First-principles data

## tetragonal Ta2CuPtPd12 (I4/mmm)
HSE results
theoretical E_gap: 0.00 eV

## LaYSbO4I (I4/mmm)
SevenNet-l3i5 (machine-learned potential) results
E_form: -2.56 eV/atom

## FeIr5 (Cm)
r²SCAN results
C46: 23.7 GPa

## cubic CO2 (Pa-3)
r2SCAN+D3(BJ) results
lowest optical-branch frequency at the BZ center (negative for an imaginary mode): 73.44 1/cm

## hexagonal TiCuIn (P63/mmc)
r2SCAN, for the best-conducting or the mean polarisation results
remark: above a zero of ε1 at 2.62 eV that is too damped to count
lowest plasmon energy for the electric field along the most conductive direction or averaged over directions: 13.89 eV

## Co2NiIrAl4 (R-3m)
r²SCAN results
D(EF) with spin-orbit interaction: 0.20 per eV per atom
cohesive energy with SOC: 5.02 eV/atom

## FeCoPt2Ni2 (P-6m2), at 6 GPa
GGA-PBEsol results
volume change: -2.360 %

## Sc2VIr5B2 (P4/mbm)
r²SCAN results
total magnetic moment per atom: 0.00 μB/atom

## MoICl3 (Cc)
r2SCAN+U+rVV10 results
total magnetic moment per atom: 0.40 μB/atom

## orthorhombic Hg2ZnS3 (Cmc21), temperature: 300 K
r²SCAN results
median mean free path (MFP) of heat-conducting phonons: 25 nm
median vg (heat carriers): 1.4 km/s
median lifetime of the phonons responsible for heat conduction: 16 ps

## Ge2SnTe2S2 (Cm)
r²SCAN results
V/N: 26.5 A^3/atom

## monoclinic Y4GaTeS2 (P2/m)
r²SCAN results
ωp: 3.36 eV
square root of the mean-square Fermi velocity: 5.12 ×10⁵ m/s
resistivity–mean free path product (ρλ): 24.0 ×10⁻¹⁶ Ω m²
minimum plasma frequency: 2.74 eV
ωp,max: 3.68 eV
ρ × λ (best axis): 19.1 ×10⁻¹⁶ Ω m²

## Heusler YCu2In (Fm-3m)
HSE results
D(E) averaged from about 0.2 eV below to about 0.2 eV above EF: 0.271 states/eV per atom
mean Fermi speed: 8.154 10⁵ m/s

## LaLuO3/Ba0.5Pb0.5ZrO3 heterostructure on a (001) Ba0.5Pb0.5ZrO3 substrate
a dielectric-dependent hybrid + spin-orbit coupling results
theoretical Eg(LaLuO3): 6.588 eV
theoretical Eg(Ba0.5Pb0.5ZrO3): 4.388 eV

## tetragonal CuGa2AsTe2(100) surface (I-4m2), film 10.4 angstroms in thickness
r²SCAN results
surface ionisation energy: 4.09 eV

## tetragonal Ag2ZnAsS4 (I-4)
HSE results
D(E) averaged from about 0.4 eV below to about 0.4 eV above EF: 0.276 states/eV per atom

## β-Lu2Si2O7, holes
r2SCAN + spin-orbit coupling results
maximum power factor divided by relaxation time at room temperature: 13 ×10¹⁰ W/(m K² s)
maximum power factor divided by relaxation time at 600 K: 19 ×10¹⁰ W/(m K² s)
maximum power factor divided by relaxation time at 900 K: 19 ×10¹⁰ W/(m K² s)

## trigonal Ba3MnTi2O8 (P-3m1)
r2SCAN+U results
Mn magnetic moment: 4.25 μB
Ti magnetic moment: 0.04 μB

## rhombohedral CdAlSbTe (R3m), antimony on the tellurium site
r2SCAN+rVV10 with HSE06 band edges results
(-1/0) level relative to the valence band maximum: 0.18 eV
(-1/0) level's depth below the conduction band minimum: 1.59 eV

## triclinic C10H7Br3N2O (P-1)
HSE results
theoretical E_gap: 3.12 eV

## TbNb6Sn6 (P6/mmm), (10-11) surface
r²SCAN results
E_surf: 1.59 J m-2

## tetragonal Rb2Sc2F4Br3Cl (I4mm), -3% (001) biaxial strain
r²SCAN results
total energy per atom referenced to zero strain: 19.69 meV per atom
mean in-plane stress σ∥ (positive = tensile): -4.520 GPa

## UOsB4 (Cmmm)
OFR2 results
D(E) averaged from about 0.4 eV below to about 0.4 eV above EF: 0.833 states/eV per atom

## tetragonal Ca2Mg5Y(100) surface (I4/mmm), film 8.0 angstroms in thickness
DFT-LDA results
remark: doubtful: it includes the strain energy of another functional's geometry
E_surf: 0.77 J m-2